Simulation summary

When the (0001) surface of CdSn2As2 (space group R-3m) (ending in Sn over As) is calculated with r2SCAN+rVV10, the E_surf is 0.51 J/m².
We ran r2SCAN+rVV10 on Bi₃La₂Sr₄O₂ (space group I4/mmm) and found that its per-atom electron population of the occupied Bi(6p) states is 4.5, its E_F-referenced center of mass of the occupied Bi 6p partial DOS is -2.71 eV, its per-atom electron population of the occupied O(2p) states is 5.1 and its E_F-referenced center of mass of the occupied O 2p partial DOS is -5.17 eV.
When a small electron polaron in alpha-PbO2-type MgF₂ is calculated with DFT (r2SCAN) (remark: no self-trapped carrier was found), the E_ST is 0.00 eV.
We ran MS1 on AuSbO₂ (space group R3̄m) (under biaxial strain of -3% in the (0001) plane) and found that its strain energy is 9.853 meV per atom and its average in-plane stress (tensile positive) is -2.850 GPa.
We ran r2SCAN+SOC on conduction-band electrons in GaInZnO₄ (space group Cmcm) and found that its thermopower S with 1e+18 carriers/cm³ at 300 K is -300 μV/K, its thermopower S with 1e+19 carriers/cm³ at 300 K is -126 μV/K and its thermopower S with 1e+20 carriers/cm³ at 300 K is -33 μV/K.
We ran DFT (r2SCAN) on CuLi₂F₆ (space group Pnnm) and found that its net spin moment is 0.00 μ_B/atom.
We ran SevenNet-l3i5 (machine-learned potential) on CdAu₅ (space group P6̄2m) and found that its VRH shear modulus G is 11.60 GPa, its VRH-averaged elastic modulus E is 33.71 GPa, its elastic modulus C11 is 153.1 GPa, its elastic modulus C12 is 122.6 GPa, its elastic modulus C13 is 109.8 GPa and its elastic modulus C33 is 114.4 GPa.
We ran r2SCAN+rVV10 with HSE06 band edges on P63/mmc Mg(0001) on R-3m B6O(01-12), fit 2 (remark: this method failed a lab check: a barrier's change between two metals on one substrate) and found that its electron injection barrier is 0.973 eV and its hole injection barrier is 1.83 eV.
When RhScZnO₄ (space group Imma) is calculated with r2SCAN+SOC (remark: The undoped crystal's own electrons and holes change the coefficient by 10 μV/K or more up to 10¹⁸ per cm³ at 900 K, and the second set's often at heavier doping and lower temperature too. Those values hang on the gap, and on giving electrons and holes the same relaxation time. r2SCAN usually makes a gap too narrow. HSE06 gives these bands a gap of 2.66 eV), the intrinsic Seebeck coefficient along the a axis at 600 K is -428 μV/K, the intrinsic Seebeck coefficient along the a axis at 900 K is -330 μV/K, the thermoelectric power of the undoped crystal parallel to the b axis at 600 K is -834 μV/K, the thermoelectric power of the undoped crystal parallel to the b axis at 900 K is -596 μV/K, the S_c (undoped, 600 K) is -499 μV/K and the S_c (undoped, 900 K) is -374 μV/K.
We ran a dielectric-dependent hybrid+SOC on the BaHfₓSn₁₋ₓO₃ (x = 0.75)/LaₓBi₁₋ₓYO₃ (x = 0.5) heterojunction on BaSnO₃(001) (remark: this method failed a lab check: barrier for electrons) and found that its electron barrier from BaHf₀.₇₅Sn₀.₂₅O₃ into La₀.₅Bi₀.₅YO₃ is -0.497 eV.
We ran MACE-MPA-0 (machine-learned potential) on La₂ZnSiO₆ (space group R3̄) (remark: without LO-TO splitting) and found that its highest-frequency Γ mode without LO–TO splitting is 687 cm^-1.
We ran DFT (r2SCAN) on In₃Cu₂Y₃ (space group P6̄2m) and found that its reflectance at a wavelength of 450 nm is 46 %, its reflectance at a wavelength of 550 nm is 47 %, its reflectance at a wavelength of 633 nm is 61 % and its reflectance at a wavelength of 650 nm is 62 %.